Simulation summary

Within hybrid DFT (HSE06), GaAlBi2ScN5 in Cm is found to have a conventional cell volume (20 atoms) of 295.3 Å³.
ScAgYNaO4 in P21/m was studied in DFT (r2SCAN), where its conventional cell volume (16 atoms) equals 221.8 Å³.
MoW in Imma was studied in DFT (PBEsol), where its conventional cell volume equals 124.2 Å³ and its number of formula units Z equals 4.
Within DFT (r2SCAN), La2Rh4SnSb3 in P-4m2 is found to have a conventional cell volume of 217.2 Å³ and a number of formula units Z of 1.
Within PET-MAD-S 1.6 (machine-learned potential), Nb2B3 in Cmcm is found to have a conventional cell volume of 203.1 Å³ and a number of formula units Z of 4.
Within DFT (PBEsol), SnGeSi5C5 in Cm is found to have a conventional cell volume (24 atoms) of 402.1 Å³ and a volume per atom of 16.76 Å³.
GaAgSe2 in P-4m2 was studied in DFT (PBEsol), where its conventional cell volume (Z = 1) equals 97.25 Å³.
Ni2SrP2 in I4/mmm was studied in r²SCAN+rVV10, where its conventional cell volume (Z = 2) equals 165.3 Å³.
ordered Cd0.8Mg0.2O in I4/m was studied in DFT (r2SCAN), where its conventional cell volume equals 249.6 Å³, its number of atoms in the cell equals 20 and its volume per atom equals 12.48 Å³.
Within DFT (r2SCAN), Th2La3N4H in Immm is found to have a conventional cell volume (20 atoms) of 358.4 Å³ and a volume per atom of 17.92 Å³.
Within hybrid DFT (HSE06), CdAg2GeS2TeSe in P1 is found to have a conventional cell volume of 208.7 Å³, a number of formula units Z of 1 and a volume per atom of 26.09 Å³.
ScInO3 in R32 was studied in DFT (LDA), where its conventional cell volume (hexagonal axes) equals 353.1 Å³, its number of atoms in the cell equals 30 and its volume per atom equals 11.77 Å³.
Within DFT (PBEsol), AlInO3 in R-3c is found to have a conventional cell volume (hexagonal axes, 30 atoms) of 298.7 Å³ and a volume per atom of 9.957 Å³.
Cu2Ru3W in P4/mmm was studied in DFT (PBEsol), where its conventional cell volume equals 79.38 Å³, its number of atoms in the cell equals 6 and its volume per atom equals 13.23 Å³.
Within vdW-DF-C09, CrPC in R-3m is found to have a conventional cell volume (hexagonal axes, 18 atoms) of 191.9 Å³.
Hf12O23 in P1 was studied in DFT (r2SCAN), where its conventional cell volume (Z = 1) equals 398.3 Å³ and its volume per atom equals 11.38 Å³.
Within DFT (r2SCAN), InAgF4 in C2/c is found to have a conventional cell volume of 346.3 Å³ and a number of atoms in the cell of 24.
Within hybrid DFT (HSE06), SrB2O3F2 in P21 is found to have a conventional cell volume (16 atoms) of 160.2 Å³.
ScGe3 in P63/mmc was studied in PET-OMat-S (machine-learned potential), where its conventional cell volume equals 150.4 Å³, its number of atoms in the cell equals 8 and its volume per atom equals 18.80 Å³.
ThTlTe2Br in P21/m was studied in r²SCAN+rVV10, where its conventional cell volume equals 388.2 Å³, its number of formula units Z equals 2 and its volume per atom equals 38.82 Å³.
Within DFT (r2SCAN), PtIr5La8 in I-4 is found to have a conventional cell volume of 733.6 Å³ and a number of formula units Z of 2.
AgLi in P4/mmm was studied in DFT (PBE), where its conventional cell volume (Z = 1) equals 31.97 Å³.
Within PET-OMat-S (machine-learned potential), AlTlLa2O6 in P4/mmm is found to have a conventional cell volume of 135.3 Å³ and a number of atoms in the cell of 10.
HfZrMo4 in F-43m was studied in DFT (PBE), where its conventional cell volume equals 436.8 Å³ and its number of formula units Z equals 4.
Zn3Pb3S5Se in P3m1 was studied in MACE-MPA-0 (machine-learned potential), where its conventional cell volume equals 327.7 Å³, its number of formula units Z equals 1 and its volume per atom equals 27.31 Å³.
Within PBEsol+U, BeZn3S2TeSe in Amm2 is found to have a conventional cell volume of 321.2 Å³ and a number of formula units Z of 2.
Within HISS, Sc3Ca2S6 in C2/m is found to have a conventional cell volume (Z = 2) of 468.9 Å³ and a volume per atom of 21.31 Å³.
YOBr in P4/nmm was studied in hybrid DFT (HSE06) (remark: doubtful: it relaxed to a cell whose proportions differ from the given one's by over 8%), where its conventional cell volume equals 134.4 Å³ and its number of atoms in the cell equals 6.
Within r²SCAN+rVV10, ordered CrSeCl0.5I0.5 in Pmm2 is found to have a conventional cell volume of 146.1 Å³ and a number of atoms in the cell of 6.
Within DFT (r2SCAN), CsSi in I41/acd is found to have a conventional cell volume (64 atoms) of 2420 Å³.
FeNi in C2/m was studied in PET-OMat-S (machine-learned potential), where its conventional cell volume equals 84.45 Å³ and its number of atoms in the cell equals 8.
Within DFT (r2SCAN), SnRa in Cmcm is found to have a conventional cell volume (8 atoms) of 344.4 Å³.